First-principles data

## rhombohedral CaCoCu2 in #160
HISS results
theoretical bandgap energy: 0.0 eV

## rhombohedral BPt in #166
r2SCAN-L results
theoretical bandgap energy: 0.0 eV

## orthorhombic NbNi2 in #71
r2SCAN+SOC results
theoretical bandgap energy: 0.0 eV

## Nb3V8Au in P3m1
r2SCAN results
theoretical bandgap energy: 0.0 eV

## Ba6As2PS in P21/c
HSE06 results
theoretical bandgap energy: 0.0 eV

## monoclinic As23La24Ra in #5
r2SCAN+rVV10 results
theoretical bandgap energy: 0.0 eV

## hexagonal AuTlZr in #194
HSE06 results
theoretical bandgap energy: 0.0 eV

## tetragonal Ni3Sc4Zn in #123
r2SCAN results
theoretical bandgap energy: 0.0 eV

## La4PAsSb2 in P2/m, +1% uniaxial strain along [001]
HSE06 results
theoretical bandgap energy: 0.0 eV

## monoclinic AsO2S4Sb3 in #8
HSE06+D3(BJ) results
remark: doubtful: it relaxed to a cell whose proportions differ from the given one's by over 8%
theoretical bandgap energy: 1.4 eV

## alpha-AsLiO6U
r2SCAN+rVV10 results
theoretical bandgap energy: 2.7 eV

## trigonal HfTe2 in #164
BEEF-vdW results
theoretical bandgap energy: 0.0 eV